First-principles data

## tetragonal CaCoCu2O4 in P4/mmm
DFT-HSE06 results
remark: doubtful: the cells may be in different spin or electronic states, so their differences needn't come from the stated change; another spin order may be lower
total spin moment: 5.00 μB per formula unit

## Ti2Mo2AlC3 in P63/mmc
DFT-PBE results
total spin moment: 0.00 μB per formula unit

## hexagonal FePtNi6 in P-6m2
DFT-r2SCAN results
total spin moment: 7.88 μB per formula unit

## rhombohedral LiPt2Cu2 in R-3m
DFT-r2SCAN results
total spin moment: 0.00 μB per formula unit

## TcCo5Al2 in I4/mmm
DFT-r2SCAN results
total spin moment: 8.09 μB per formula unit

## orthorhombic Cd4Se3S in Pmn2_1
r²SCAN+rVV10 results
total spin moment: 0.00 μB per formula unit

## zinc-blende CuBr
DFT-r2SCAN results
total spin moment: 0.00 μB per formula unit

## orthorhombic AcSn5 in Immm
DFT-r2SCAN results
total spin moment: 0.00 μB per formula unit

## tetragonal Ba4SnS5 in I4/m
r²SCAN+rVV10 results
total spin moment: 0.00 μB per formula unit

## tetragonal Y4MnFeZn2C2 in I4/mmm
HSEsol results
remark: another spin order may be lower
total spin moment: 5.77 μB per formula unit

## monoclinic Cs2ZrSnTe4 in P2/c
r²SCAN+rVV10 results
total spin moment: 0.00 μB per formula unit

## tetragonal Fe5Ni7 in P4/mmm
DFT-r2SCAN results
total spin moment: 19.38 μB per formula unit

## orthorhombic Gd2SnSe5 in Pbam
DFT-r2SCAN results
remark: the magnetic order is undecided
total spin moment: 0.00 μB per formula unit

## orthorhombic CuMnZrS4 in Imma
mBEEF results
total spin moment: 4.00 μB per formula unit

## monoclinic Li2FeTiO4 in Cm
r²SCAN+U results
total spin moment: 0.00 μB per formula unit

## hexagonal V3Se4Te2 in P-6m2
PBEsol+SOC results
remark: another spin order may be lower
total spin moment: 2.61 μB per formula unit